Task: estimate the r2SCAN+U result for Cs5Co2O6(O3) [P1].
Answer: formation energy -1.2 eV per atom

Q: What does r2SCAN give for Li3NiIr3Si [R-3m]?
A: The density is 12.15 g/cm³, the signed distance to the hull of all other phases (positive above) is 239 meV/atom, the cohesive energy per atom is 4.67 eV per atom and the electronic DOS g(EF) is 0.72 per eV per atom.

Q: What does r2SCAN+U+rVV10 give for LiMnTiI6 [P312] (remark: the magnetic order is undecided)?
A: The maximum on-site magnetic moment is 4.63 μB, the volume magnetization μ0M is 0.24 T and the energy advantage of parallel spin alignment over the best alternative arrangement is 0.0 meV per magnetic atom.

Q: What does r2SCAN give for Pt2ZnGe2 [P-3m1]?
A: The formation energy is -0.3 eV per atom.

Q: What does PBE give for BaPO3 [P2_1/c] (uniaxial ε_[100] = +3%, ε⊥ = 0)?
A: The CBM effective mass is 1.11 m₀.

Task: estimate the PBEsol result for Ti5Se8 [P-3m1].
Answer: cell volume per atom 20 Å^3/atom

Task: estimate the r2SCAN+rVV10, from the Fermi surface result for CaNiSi2 [Cmcm].
Answer: ⟨ωp⟩ 4.95 eV

Task: estimate the PBEsol result for Na3Y2LuS6 [C2/m].
Answer: direction-averaged hole mass mh (harmonic mean) 0.521 m₀, GH 32.71 GPa, isotropic Young's modulus in the Voigt–Reuss–Hill (VRH) scheme 80.47 GPa, highest zone-center phonon frequency of the computed cell 276.6 cm⁻¹, ΔH_mix relative to NaYS2 (R-3m) and NaLuS2 (R-3m) 0.805 meV/atom and Hill-averaged Poisson ratio 0.230